Task: estimate the DFT (r2SCAN) result for Hf6N5 (C2/m, No. 12).
Answer: hafnium 5d density of states at the Fermi energy per eV per hafnium atom 0.49 and nitrogen 2p density of states at the Fermi energy per eV per nitrogen atom 0.11

Task: estimate the DFT (r2SCAN) result for Ba3Pd3In (Cmcm, No. 63).
Answer: main component Vzz of the EFG tensor at In 12.2 ×10²¹ V/m², quadrupole asymmetry parameter for indium 0.25, magnitude of e²qQ/h at the In site 228 MHz and highest ν_NQR(In) 37.7 MHz

Task: estimate the DFT (r2SCAN) result for Y2AgAl3 (Cm).
Answer: modulus of rigidity 52.5 GPa, Young's modulus 129 GPa, Poisson ratio (ν) 0.23, ρ_calc 4.75 g/cm³, bulk modulus (K) 80.2 GPa and elastic anisotropy (universal index) 0.16

Q: What does DFT (r2SCAN) give for Sr4Au2Zn (R-3m, No. 166)?
A: The Au 5d electron count per atom (filled states) is 9.8, the mean energy of the filled gold 5d states measured from the Fermi level is -4.74 eV, the Zn 3d electron count per atom (filled states) is 10 and the mean energy of the filled zinc 3d states measured from the Fermi level is -7.43 eV.

Task: estimate the r2SCAN+rVV10 result for Al5Sb3Te3 (Pmm2, No. 25).
Answer: ω_max 367 cm-1, highest long-wavelength LO phonon frequency ωLO 365 cm-1, arithmetic mean of the phonon frequencies 187 cm-1, Debye temperature ΘD based on the mean phonon frequency ⟨ω⟩ 358 K, largest frequency gap in the phonon band structure 87 cm-1 and zero-point vibrational energy 34.7 meV per atom

Q: What does r2SCAN+rVV10 give for RbAuCl2 (P6_3/mmc, No. 194)?
A: The ΔHf is -1.22 eV/atom.

Q: What does DFT (r2SCAN) give for MgZrO3 (R3c, No. 161)?
A: The total (electronic + ionic) dielectric constant is 18.3.

Task: estimate the r2SCAN+U result for Sr4CuMn2O9 (P1).
Answer: effective mass of holes in the a direction 7.7 m₀

Task: estimate the DFT (r2SCAN) result for rhombohedral Y2Co17 (elements: metals).
Answer: formation energy of the most stable exchange antisite pair 2.05 eV

Task: estimate the DFT (r2SCAN) result for Pd5Se8 (F-43m, No. 216).
Answer: ρ_calc 6.70 g/cm³, ΔE vs. competing phases 45 meV per atom, cohesive energy of the solid 3.43 eV/atom and density of states at the Fermi energy 0.31 per eV per atom

Q: What does r2SCAN+rVV10 give for an InGa2As3(010) slab (Cc, No. 9) (outermost layer InGaAs, subsurface As)?
A: The γ_surf is 0.78 J m⁻².

Q: What does DFT (r2SCAN) give for In2(HPO3)3 (P6_3/m, No. 176)?
A: The 1D u_rms(In) at 298 K is 0.110 angstrom, the 1D u_rms(H) at 298 K is 0.182 angstrom, the 1D u_rms(P) at 298 K is 0.106 angstrom and the 1D u_rms(O) at 298 K is 0.139 angstrom.